Calculated properties

## Cs$_4$O$_5$U (I4/m)
r2SCAN + spin-orbit coupling results
valence-band spin-orbit splitting Δ$_{SO}$: 0.39 eV
valence-band spin-splitting energy: 0.00 meV
spin-splitting parameter α of the valence band: 0.00 eV Å
CB spin splitting: 0.00 meV
spin-splitting strength α in the conduction band: 0.00 eV Å